| crystal | symmetry | theory | result |
|---|---|---|---|
| CdO | #136 | PBE | conventional cell volume 144.0 Å³; number of formula units Z 4; volume per atom 18.00 Å³ |
| Be35MnSe36 | #8 | r²SCAN | cell volume V (Z = 2) 2599 Å³ |